Compound	Space group	Functional	Remark	Magnetic moment [μB per formula unit]
hexagonal LaPd2Al3	P6/mmm	r2SCAN	-	0.00
orthorhombic Na2P3	Fmmm	r²SCAN+rVV10	-	0.00
hexagonal Hg2Zn	P6_3/mmc	r²SCAN+rVV10	-	0.00
monoclinic Bi2CdZnO4BrCl	Pm	r²SCAN+rVV10	-	0.00
L10 PdZn	P4/mmm	r2SCAN	-	0.00
half-Heusler TbNiSb	F-43m	LAK	other calculations of this phase find no net moment	6.00
hexagonal Y5Pb3	P6_3/mcm	r2SCAN	-	0.42
Mg3Zr4N7	Cmmm	r²SCAN+rVV10	-	0.00
orthorhombic Cu2Hg2SnSe5	C222_1	r²SCAN+rVV10	-	0.00
rhombohedral Pt2AgCd7	R-3m	r2SCAN	-	0.00
rhombohedral BaMnF6	R-3m	r²SCAN+U	the magnetic order is undecided	3.00
monoclinic CoCu2	C2/m	r2SCAN	another spin order may be lower	1.79